crystal & symmetry & theory & remark & result \\
\hline
BaHfSe3 & P-1 & r²SCAN & - & cell volume (Z = 2) 290.2 Å³; volume per atom 29.02 Å³ \\
GeSnO2 & P4mm & rev-vdW-DF2 & - & unit cell volume 64.06 Å³; number of atoms in the cell 4; volume per atom 16.01 Å³ \\
Mg10Sb2Te7 & I-4m2 & r2SCAN+rVV10 & - & cell volume V (38 atoms) 1225 Å³; volume per atom 32.23 Å³ \\
Zn$_{3}$Hg$_{3}$Se$_{5}$Te & C2/m & PET-MAD-S 1.6 (machine-learned potential) & - & volume of the unit cell (Z = 2) 551.1 Å³; volume per atom 22.96 Å³ \\
orthorhombic Sb$_{2}$O$_{3}$ & Pccn & GGA-PBEsol & - & unit cell volume (Z = 4) 329.1 Å³; volume per atom 16.46 Å³ \\
Hf$_{2}$Mn$_{3}$Ir & R$\bar{3}$m & SevenNet-0 (machine-learned potential) & not the ground state; doubtful: it relaxed to a cell whose proportions differ from the given one's by over 8% & unit cell volume (hexagonal axes) 265.0 Å³; number of atoms in the cell 18; volume per atom 14.72 Å³ \\
RaRuPdSb$_{2}$ & P4/nmm & r²SCAN & - & unit cell volume (10 atoms) 262.8 Å³; volume per atom 26.28 Å³ \\
C$_{30}$H$_{10}$Eu$_{4}$O$_{26}$ & P$\bar{1}$ & r2SCAN+rVV10 & - & cell volume V 749.7 Å³; number of formula units Z 1 \\
LiAlNi$_{4}$Se$_{8}$ & F$\bar{4}$3m & r²SCAN & - & unit cell volume 1066 Å³; number of atoms in the cell 56; volume per atom 19.04 Å³ \\
BeCdSn$_{2}$As$_{4}$ & I$\bar{4}$ & PET-OMat-S+D3(BJ) (machine-learned potential) & - & unit cell volume (Z = 2) 398.3 Å³ \\
AuAlAsCl & R3m & SevenNet-0 (machine-learned potential) & - & unit cell volume (hexagonal axes) 297.4 Å³; number of atoms in the cell 12; volume per atom 24.79 Å³ \\
Hf$_{3}$S$_{5}$Te & R3 & PET-OMat-S+D3(BJ) (machine-learned potential) & - & unit-cell volume (hexagonal axes) 627.2 Å³; number of formula units Z 3 \\
Rb$_{2}$HoYS$_{4}$ & P2/m & r2SCAN+rVV10 & - & unit cell volume (Z = 1) 214.2 Å³; volume per atom 26.77 Å³ \\
BaTeS & P2$_{1}$/m & rev-vdW-DF2 & - & cell volume V (6 atoms) 196.1 Å³ \\
hcp Rh & - & GGA-PBEsol & - & cell volume 27.36 Å³; number of atoms in the cell 2; volume per atom 13.68 Å³ \\
CoCu$_{3}$ & Pm$\bar{3}$m & EAM (force field) & - & cell volume 46.56 Å³; number of atoms in the cell 4 \\